First-principles data

When orthorhombic Zr2Co2Ag intermetallic [Immm, #71] is calculated with PBEsol, the unit cell volume is 159.2 Å³, the number of formula units Z is 2 and the volume per atom is 15.92 Å³.

We ran r²SCAN+rVV10 on orthorhombic cobalt niobium molybdenum sulfide (CoNb2Mo2S8) [Imm2, #44] and found that its unit cell volume (26 atoms) is 472.7 Å³.

We ran SevenNet-0+D3(BJ) (machine-learned potential) on orthorhombic magnesium niobate [P2_12_12, #18] and found that its unit cell volume (36 atoms) is 415.9 Å³.

When tetragonal La5Ag4Zn intermetallic [P4/mmm, #123] is calculated with r²SCAN, the unit cell volume (Z = 1) is 275.0 Å³.

When orthorhombic Nb8Fe intermetallic [Fmmm, #69] is calculated with MACE-MPA-0 (machine-learned potential), the unit cell volume (36 atoms) is 629.0 Å³ and the volume per atom is 17.47 Å³.

We ran HSE06 on rhombohedral HgGa4Sb4Te [R3m, #160] and found that its unit cell volume (hexagonal axes) is 902.7 Å³ and its number of formula units Z is 3.

When monoclinic ordered In0.25Al0.75N [Pm, #6] is calculated with PBE, the unit cell volume is 94.91 Å³, the number of atoms in the cell is 8 and the volume per atom is 11.86 Å³.

When rhombohedral ordered In0.2Al0.8P0.8As0.2 [R3m, #160] is calculated with GFN1-xTB (tight binding), the unit cell volume (hexagonal axes) is 671.2 Å³, the number of atoms in the cell is 30 and the volume per atom is 22.37 Å³.

We ran vdW-DF3-opt1 on trigonal GeAs4S7 [P-3m1, #164] and found that its unit cell volume (Z = 1) is 239.7 Å³.

We ran MACE-MPA-0 (machine-learned potential) on rhombohedral yttrium aluminum oxide (YAl3O6) [R3, #146] and found that its unit cell volume (hexagonal axes) is 296.8 Å³ and its number of formula units Z is 3.

We ran BEEF-vdW on orthorhombic SrMg2Pt intermetallic [Cmcm, #63] and found that its unit cell volume (16 atoms) is 406.8 Å³ and its volume per atom is 25.42 Å³.

When InGaAl2N4 [P-42m] is calculated with MACE-MPA-0 (machine-learned potential), the unit cell volume (8 atoms) is 96.57 Å³.

We ran PBEsol on monoclinic molybdenum tungsten aluminum oxide (Mo2WAl3O12) [C2/m, #12] and found that its unit cell volume (Z = 2) is 359.5 Å³.

When monoclinic titanium nitride (Ti6N5) [C2/m, #12] is calculated with PET-MAD-S 1.6 (machine-learned potential), the unit cell volume (Z = 2) is 226.3 Å³.

When trigonal RbGeSbBr6 [P312, #149] is calculated with SevenNet-l3i5 (machine-learned potential), the unit cell volume (Z = 1) is 361.0 Å³.

We ran r²SCAN on G-phase Sc6Ni16Ge7 and found that its unit cell volume is 1542 Å³ and its number of atoms in the cell is 116.

When Os4O5 [Cmcm] is calculated with HSE12s, the unit cell volume (Z = 4) is 428.7 Å³ and the volume per atom is 11.91 Å³.

When trigonal yttrium aluminum nitride (YAlN2) [P3m1, #156] is calculated with PBEsol, the unit cell volume is 112.1 Å³, the number of formula units Z is 2 and the volume per atom is 14.02 Å³.

When Rb2Ba2NpO6 [C2/m] is calculated with r²SCAN, the unit cell volume (Z = 2) is 486.9 Å³.

We ran LDA on Mo2BP [P63/mmc] and found that its unit cell volume (Z = 2) is 99.53 Å³.

When tetragonal PtNi2Pb intermetallic [I-4m2, #119] is calculated with HSE06, the unit cell volume is 116.8 Å³, the number of formula units Z is 2 and the volume per atom is 14.60 Å³.

When cubic manganese bismuth oxide (Mn6BiO8) [Fm-3m, #225] is calculated with PBE+U, the unit cell volume (60 atoms) is 957.6 Å³.

We ran r²SCAN on monoclinic Rb3Mg4Ga4NOF24 [Cm, #8] and found that its unit cell volume (Z = 2) is 1069 Å³.

When MgAl2As2S4 [P-3m1] is calculated with optB86b-vdW, the unit cell volume (9 atoms) is 197.1 Å³.

When LaNiC2 [Amm2] is calculated with PBEsol, the unit cell volume is 107.8 Å³ and the number of atoms in the cell is 8.

When hexagonal Y2Ni3Zn intermetallic [P6_3/mmc, #194] is calculated with r²SCAN, the unit cell volume is 190.7 Å³ and the number of atoms in the cell is 12.

We ran BEEF-vdW on tetragonal YPd4Al8 intermetallic [I4/mmm, #139] and found that its unit cell volume is 428.5 Å³ and its number of atoms in the cell is 26.

When trigonal TaV3Si2C2 [P3m1, #156] is calculated with HISS, the unit cell volume (Z = 1) is 91.88 Å³ and the volume per atom is 11.48 Å³.

We ran HSE06 on orthorhombic WRu2Cu intermetallic [Pmmm, #47] and found that its unit cell volume (4 atoms) is 54.52 Å³.

We ran SevenNet-0 (machine-learned potential) on coesite (SiO2) [C2/c] and found that its unit cell volume (Z = 16) is 571.0 Å³.

When monoclinic lead arsenide (PbAs) [C2/m, #12] is calculated with r²SCAN+rVV10, the unit cell volume (Z = 12) is 719.3 Å³ and the volume per atom is 29.97 Å³.

We ran SevenNet-0 (machine-learned potential) on monoclinic ordered Hf0.5Ti0.5O2 [P2/c, #13] and found that its unit cell volume (12 atoms) is 155.9 Å³.